First-principles data

We ran r2SCAN on Y$_{3}$Ru$_{2}$Zn [P4/mmm, #123] and found that its unit-cell volume is 124.0 Å³ and its number of formula units Z is 1.
We ran r2SCAN on Cu$_{2}$AlGaSe$_{2}$Te$_{2}$ [C2, #5] and found that its unit cell volume is 391.9 Å³ and its number of formula units Z is 2.
We ran r2SCAN+D4 on Sb$_{4}$As$_{2}$Te$_{3}$ [P$\bar{3}$m1, #164] and found that its unit cell volume (Z = 1) is 265.9 Å³.
We ran PET-OMAD-S (machine-learned potential) on In$_{3}$AlP$_{4}$ [Amm2, #38] and found that its cell volume is 385.2 Å³ and its number of formula units Z is 2.
We ran optB88-vdW on cubic lead hafnium oxide and found that its cell volume (Z = 1) is 70.68 Å³ and its volume per atom is 14.14 Å³.
When In$_{4}$NAs$_{3}$ [Pmm2, #25] is calculated with r2SCAN, the unit cell volume (8 atoms) is 197.3 Å³.
We ran PBEsol on LiVPb$_{2}$O$_{6}$ [R3, #146] and found that its volume of the conventional unit cell (hexagonal axes) is 375.1 Å³ and its number of formula units Z is 3.
We ran PET-OMat-S (machine-learned potential) on Fe$_{4}$CoGa [P4/mmm, #123] and found that its unit cell volume (Z = 1) is 70.85 Å³.